At the DFT (PBEsol) level, intermetallic Nb$_{6}$MnAl (space group Pm$\bar{3}$) shows a unit cell volume (Z = 1) of 131.2 Å³.

At the non-SCC DFTB (tight binding) level, alpha-quartz SiO$_{2}$ (space group P3$_{2}$21) shows a unit cell volume of 110.6 Å³ and a number of formula units Z of 3.

At the DFT (r2SCAN) level, intermetallic Co$_{2}$GaAl (space group Fm$\bar{3}$m) shows a unit cell volume of 181.8 Å³ and a number of formula units Z of 4.

According to DFT-LDA, Cd$_{2}$HgS$_{2}$Te (space group Imm2) has a unit cell volume (Z = 2) of 320.0 Å³ and a volume per atom of 26.66 Å³.

According to DFT (r2SCAN), yttrium germanide (Y$_{7}$Ge) (space group C2/m) has a unit cell volume of 997.4 Å³ and a number of atoms in the cell of 32.

At the DFT (r2SCAN) level, intermetallic Co$_{3}$Ni$_{8}$ (space group C2/m) shows a unit cell volume (Z = 2) of 232.6 Å³.

At the EAM (force field) level, intermetallic Ni$_{2}$AgPb (space group I4/mmm) shows a unit cell volume (Z = 2) of 138.7 Å³.

At the r2SCAN+SOC level, KHClI (space group Pm) shows a unit cell volume (Z = 1) of 148.4 Å³.

According to DFT (r2SCAN), scandium gold selenide (Sc$_{2}$AuSe) (space group Cmcm) has a unit cell volume (16 atoms) of 327.4 Å³.

According to PET-OMat-S (machine-learned potential), intermetallic Pd$_{2}$PtAu (space group P4/mmm) has a unit cell volume of 63.89 Å³, a number of formula units Z of 1 and a volume per atom of 15.97 Å³.

At the r2SCAN+rVV10 level, calcium zirconium fluoride (CaZrF$_{6}$) (space group Pmn2$_{1}$) shows a unit cell volume (Z = 2) of 187.0 Å³ and a volume per atom of 11.69 Å³.

According to DFT (PBEsol), Li3BiO4 (space group I-43m) has a unit cell volume (64 atoms) of 655.3 Å³.